{"formula": "ScZr4Co2Ni3Sn5", "sg": "C2", "xc": "r2SCAN", "average energy of a set of vacancies [eV]": 2.60}
{"formula": "ZrPd6Au5", "sg": "Cmmm", "xc": "r2SCAN", "average energy of a set of vacancies [eV]": 1.11}
{"formula": "Fe3Ni2", "sg": "P4/mmm", "xc": "r2SCAN", "average energy of a set of vacancies [eV]": 1.88}
{"formula": "V3Mn4Co", "sg": "Im-3m", "xc": "r2SCAN", "average energy of a set of vacancies [eV]": 2.74}